Within DFT-r2SCAN, tetragonal YNiGa<sub>3</sub>Ge (yttrium nickel gallium germanide) (#107) is found to have a plasma frequency of 4.46 eV, a rms Fermi velocity of 6.15 ×10⁵ m/s, a resistivity times mean free path of 16.2 ×10⁻¹⁶ Ω m², a lowest plasma frequency of 2.87 eV, a highest plasma frequency of 5.07 eV and a resistivity times mean free path along best axis of 12.8 ×10⁻¹⁶ Ω m². tetragonal Sc-Au-Ga compound Sc<sub>2</sub>Au<sub>2</sub>Ga (#127) was studied in DFT-r2SCAN, where its plasma frequency equals 4.17 eV, its rms Fermi velocity equals 4.69 ×10⁵ m/s, its resistivity times mean free path equals 14.6 ×10⁻¹⁶ Ω m², its lowest plasma frequency equals 2.99 eV, its highest plasma frequency equals 5.86 eV and its resistivity times mean free path along best axis equals 8.06 ×10⁻¹⁶ Ω m². orthorhombic Sn<sub>3</sub>Pd<sub>2</sub>RhSc<sub>2</sub>Y (#38) was studied in DFT-r2SCAN, where its plasma frequency equals 2.90 eV, its rms Fermi velocity equals 4.25 ×10⁵ m/s, its resistivity times mean free path equals 26.3 ×10⁻¹⁶ Ω m², its lowest plasma frequency equals 1.30 eV, its highest plasma frequency equals 4.66 eV and its resistivity times mean free path along best axis equals 11.0 ×10⁻¹⁶ Ω m². orthorhombic Ba-Pt-Ag compound Ba<sub>2</sub>Pt<sub>5</sub>Ag<sub>5</sub> (#47) was studied in DFT-r2SCAN, where its plasma frequency equals 3.80 eV, its rms Fermi velocity equals 6.13 ×10⁵ m/s, its resistivity times mean free path equals 21.8 ×10⁻¹⁶ Ω m², its lowest plasma frequency equals 3.47 eV, its highest plasma frequency equals 4.08 eV and its resistivity times mean free path along best axis equals 21.3 ×10⁻¹⁶ Ω m². U2Ni3PtSi4 (P-4m2) was studied in DFT-r2SCAN, where its plasma frequency equals 2.15 eV, its rms Fermi velocity equals 1.99 ×10⁵ m/s, its resistivity times mean free path equals 23.2 ×10⁻¹⁶ Ω m², its lowest plasma frequency equals 1.55 eV, its highest plasma frequency equals 2.40 eV and its resistivity times mean free path along best axis equals 19.8 ×10⁻¹⁶ Ω m². hexagonal Hf<sub>5</sub>Sn<sub>3</sub>Se (hafnium tin selenide) (#193) was studied in DFT-r2SCAN, where its plasma frequency equals 2.48 eV, its rms Fermi velocity equals 3.80 ×10⁵ m/s, its resistivity times mean free path equals 33.7 ×10⁻¹⁶ Ω m², its lowest plasma frequency equals 2.11 eV, its highest plasma frequency equals 3.09 eV and its resistivity times mean free path along best axis equals 22.2 ×10⁻¹⁶ Ω m². trigonal Ni-Rh-Zn compound NiRh<sub>2</sub>Zn<sub>3</sub> (#164) was studied in DFT-r2SCAN, where its plasma frequency equals 5.52 eV, its rms Fermi velocity equals 6.15 ×10⁵ m/s, its resistivity times mean free path equals 11.1 ×10⁻¹⁶ Ω m², its lowest plasma frequency equals 4.98 eV, its highest plasma frequency equals 5.77 eV and its resistivity times mean free path along best axis equals 10.3 ×10⁻¹⁶ Ω m². La4OsPtBr2 (P2/m) was studied in r2SCAN+rVV10, where its plasma frequency equals 1.95 eV, its rms Fermi velocity equals 3.61 ×10⁵ m/s, its resistivity times mean free path equals 50.0 ×10⁻¹⁶ Ω m², its lowest plasma frequency equals 0.81 eV, its highest plasma frequency equals 2.49 eV and its resistivity times mean free path along best axis equals 32.4 ×10⁻¹⁶ Ω m². Within DFT-r2SCAN, tetragonal La-Rh-Au-Sn compound La<sub>2</sub>RhAu<sub>3</sub>Sn<sub>4</sub> (#115) is found to have a plasma frequency of 4.19 eV, a rms Fermi velocity of 5.75 ×10⁵ m/s, a resistivity times mean free path of 17.0 ×10⁻¹⁶ Ω m², a lowest plasma frequency of 3.46 eV, a highest plasma frequency of 4.51 eV and a resistivity times mean free path along best axis of 14.9 ×10⁻¹⁶ Ω m². Within DFT-r2SCAN, Pd19Ge12 (C2) is found to have a plasma frequency of 2.48 eV, a rms Fermi velocity of 3.36 ×10⁵ m/s, a resistivity times mean free path of 29.3 ×10⁻¹⁶ Ω m², a lowest plasma frequency of 2.28 eV, a highest plasma frequency of 2.64 eV and a resistivity times mean free path along best axis of 27.2 ×10⁻¹⁶ Ω m². Within DFT-r2SCAN, orthorhombic YPdGe<sub>2</sub> (yttrium palladium germanide) (#63) is found to have a plasma frequency of 4.70 eV, a rms Fermi velocity of 7.52 ×10⁵ m/s, a resistivity times mean free path of 17.5 ×10⁻¹⁶ Ω m², a lowest plasma frequency of 2.90 eV, a highest plasma frequency of 5.42 eV and a resistivity times mean free path along best axis of 13.3 ×10⁻¹⁶ Ω m². YbZnIn (P63/mmc) was studied in DFT-r2SCAN, where its plasma frequency equals 4.87 eV, its rms Fermi velocity equals 5.57 ×10⁵ m/s, its resistivity times mean free path equals 12.2 ×10⁻¹⁶ Ω m², its lowest plasma frequency equals 4.09 eV, its highest plasma frequency equals 6.15 eV and its resistivity times mean free path along best axis equals 8.34 ×10⁻¹⁶ Ω m². tetragonal Mg-Au-Ga compound MgAu<sub>14</sub>Ga (#123) was studied in DFT-r2SCAN, where its plasma frequency equals 6.77 eV, its rms Fermi velocity equals 10.1 ×10⁵ m/s, its resistivity times mean free path equals 11.4 ×10⁻¹⁶ Ω m², its lowest plasma frequency equals 6.67 eV, its highest plasma frequency equals 6.82 eV and its resistivity times mean free path along best axis equals 11.3 ×10⁻¹⁶ Ω m². tetragonal Sc-Nb-Rh compound Sc<sub>3</sub>NbRh<sub>4</sub> (#123) was studied in DFT-r2SCAN, where its plasma frequency equals 4.46 eV, its rms Fermi velocity equals 4.51 ×10⁵ m/s, its resistivity times mean free path equals 12.4 ×10⁻¹⁶ Ω m², its lowest plasma frequency equals 3.85 eV, its highest plasma frequency equals 5.48 eV and its resistivity times mean free path along best axis equals 9.30 ×10⁻¹⁶ Ω m². tetragonal Zr-Mo-Ga compound Zr<sub>2</sub>MoGa<sub>2</sub> (#127) was studied in DFT-r2SCAN, where its plasma frequency equals 3.92 eV, its rms Fermi velocity equals 4.35 ×10⁵ m/s, its resistivity times mean free path equals 14.3 ×10⁻¹⁶ Ω m², its lowest plasma frequency equals 3.53 eV, its highest plasma frequency equals 4.60 eV and its resistivity times mean free path along best axis equals 10.7 ×10⁻¹⁶ Ω m². tetragonal Ti-Rh-Sn compound Ti<sub>2</sub>Rh<sub>9</sub>Sn (#123) was studied in DFT-r2SCAN, where its plasma frequency equals 4.49 eV, its rms Fermi velocity equals 3.80 ×10⁵ m/s, its resistivity times mean free path equals 10.1 ×10⁻¹⁶ Ω m², its lowest plasma frequency equals 3.46 eV, its highest plasma frequency equals 4.93 eV and its resistivity times mean free path along best axis equals 8.54 ×10⁻¹⁶ Ω m². Within DFT-r2SCAN, hexagonal Th-Co-Sn compound ThCoSn (#189) is found to have a plasma frequency of 2.08 eV, a rms Fermi velocity of 3.63 ×10⁵ m/s, a resistivity times mean free path of 44.6 ×10⁻¹⁶ Ω m², a lowest plasma frequency of 1.57 eV, a highest plasma frequency of 2.84 eV and a resistivity times mean free path along best axis of 23.7 ×10⁻¹⁶ Ω m². monoclinic BiSbAs (#12) was studied in r2SCAN+rVV10, where its plasma frequency equals 2.13 eV, its rms Fermi velocity equals 6.88 ×10⁵ m/s, its resistivity times mean free path equals 77.8 ×10⁻¹⁶ Ω m², its lowest plasma frequency equals 2.01 eV, its highest plasma frequency equals 2.31 eV and its resistivity times mean free path along best axis equals 67.2 ×10⁻¹⁶ Ω m². PbAm2O2 (I4/mmm) was studied in DFT-r2SCAN, where its plasma frequency equals 3.71 eV, its rms Fermi velocity equals 4.10 ×10⁵ m/s, its resistivity times mean free path equals 23.6 ×10⁻¹⁶ Ω m², its lowest plasma frequency equals 0.67 eV, its highest plasma frequency equals 4.52 eV and its resistivity times mean free path along best axis equals 16.3 ×10⁻¹⁶ Ω m². Within DFT-r2SCAN, KLi6RhO6 (R-3m) is found to have a plasma frequency of 0.92 eV, a rms Fermi velocity of 1.34 ×10⁵ m/s, a resistivity times mean free path of 78.6 ×10⁻¹⁶ Ω m², a lowest plasma frequency of 0.75 eV, a highest plasma frequency of 0.99 eV and a resistivity times mean free path along best axis of 67.8 ×10⁻¹⁶ Ω m². Within DFT-r2SCAN, tetragonal Hf-Zn compound Hf<sub>5</sub>Zn (#123) is found to have a plasma frequency of 4.10 eV, a rms Fermi velocity of 3.45 ×10⁵ m/s, a resistivity times mean free path of 11.0 ×10⁻¹⁶ Ω m², a lowest plasma frequency of 2.93 eV, a highest plasma frequency of 4.58 eV and a resistivity times mean free path along best axis of 9.02 ×10⁻¹⁶ Ω m². Within DFT-r2SCAN, Co14NiIr (P4/mmm) is found to have a plasma frequency of 5.56 eV, a rms Fermi velocity of 4.19 ×10⁵ m/s, a resistivity times mean free path of 9.00 ×10⁻¹⁶ Ω m² and a spin polarisation of current of 55 %. Within DFT-r2SCAN, tetragonal ordered Hf<sub>0.5</sub>Zr<sub>0.5</sub>CoIrZn (#115) is found to have a plasma frequency of 3.00 eV, a rms Fermi velocity of 3.80 ×10⁵ m/s, a resistivity times mean free path of 21.9 ×10⁻¹⁶ Ω m², a lowest plasma frequency of 1.95 eV, a highest plasma frequency of 3.41 eV and a resistivity times mean free path along best axis of 17.6 ×10⁻¹⁶ Ω m². L21 MnCo<sub>2</sub>Sb was studied in DFT-r2SCAN, where its plasma frequency equals 5.22 eV, its rms Fermi velocity equals 8.43 ×10⁵ m/s, its resistivity times mean free path equals 15.3 ×10⁻¹⁶ Ω m² and its spin polarisation of current equals 100 %. Within DFT-r2SCAN, hexagonal Hf<sub>4</sub>ZnAlC<sub>2</sub> (hafnium zinc aluminum carbide) (#187) is found to have a plasma frequency of 4.19 eV, a rms Fermi velocity of 5.33 ×10⁵ m/s, a resistivity times mean free path of 15.9 ×10⁻¹⁶ Ω m², a lowest plasma frequency of 1.87 eV, a highest plasma frequency of 4.96 eV and a resistivity times mean free path along best axis of 11.6 ×10⁻¹⁶ Ω m². tetragonal Pd-Ag-Zn compound Pd<sub>6</sub>AgZn (#123) was studied in DFT-r2SCAN, where its plasma frequency equals 6.05 eV, its rms Fermi velocity equals 4.41 ×10⁵ m/s, its resistivity times mean free path equals 7.48 ×10⁻¹⁶ Ω m², its lowest plasma frequency equals 5.99 eV, its highest plasma frequency equals 6.17 eV and its resistivity times mean free path along best axis equals 7.38 ×10⁻¹⁶ Ω m². Within DFT-r2SCAN, cubic CaPtSi (calcium platinum silicide) (#198) is found to have a plasma frequency of 2.85 eV, a rms Fermi velocity of 6.15 ×10⁵ m/s and a resistivity times mean free path of 37.7 ×10⁻¹⁶ Ω m². hexagonal Sc<sub>6</sub>CuSb<sub>2</sub> (scandium copper antimonide) (#189) was studied in DFT-r2SCAN, where its plasma frequency equals 2.17 eV, its rms Fermi velocity equals 2.46 ×10⁵ m/s, its resistivity times mean free path equals 27.2 ×10⁻¹⁶ Ω m², its lowest plasma frequency equals 1.52 eV, its highest plasma frequency equals 3.08 eV and its resistivity times mean free path along best axis equals 14.1 ×10⁻¹⁶ Ω m². hexagonal ordered Hf<sub>0.5</sub>Zr<sub>0.5</sub>Zn<sub>3</sub> (#187) was studied in DFT-r2SCAN, where its plasma frequency equals 4.34 eV, its rms Fermi velocity equals 4.99 ×10⁵ m/s, its resistivity times mean free path equals 14.5 ×10⁻¹⁶ Ω m², its lowest plasma frequency equals 4.17 eV, its highest plasma frequency equals 4.42 eV and its resistivity times mean free path along best axis equals 14.3 ×10⁻¹⁶ Ω m². Within DFT-r2SCAN, orthorhombic Cu-Zn-Ga compound CuZn<sub>6</sub>Ga<sub>2</sub> (#71) is found to have a plasma frequency of 7.98 eV, a rms Fermi velocity of 11.6 ×10⁵ m/s, a resistivity times mean free path of 9.38 ×10⁻¹⁶ Ω m², a lowest plasma frequency of 7.68 eV, a highest plasma frequency of 8.20 eV and a resistivity times mean free path along best axis of 8.80 ×10⁻¹⁶ Ω m². Within DFT-r2SCAN, tetragonal Co<sub>4</sub>Y<sub>3</sub>B<sub>4</sub>N<sub>3</sub> (#139) is found to have a plasma frequency of 2.24 eV, a rms Fermi velocity of 3.01 ×10⁵ m/s, a resistivity times mean free path of 34.6 ×10⁻¹⁶ Ω m², a lowest plasma frequency of 1.43 eV, a highest plasma frequency of 2.55 eV and a resistivity times mean free path along best axis of 26.7 ×10⁻¹⁶ Ω m². Within DFT-r2SCAN, LaAg5Al7 (Imm2) is found to have a plasma frequency of 4.67 eV, a rms Fermi velocity of 7.78 ×10⁵ m/s, a resistivity times mean free path of 18.1 ×10⁻¹⁶ Ω m², a lowest plasma frequency of 4.24 eV, a highest plasma frequency of 5.19 eV and a resistivity times mean free path along best axis of 14.9 ×10⁻¹⁶ Ω m².